| formula | space group | theory | volume of the conventional unit cell [Å³] | number of atoms in the cell | volume per atom [Å³] |
|---|---|---|---|---|---|
| B6 Nb3 W2 | #65 | r2SCAN | 228.6 | 22 | 10.39 |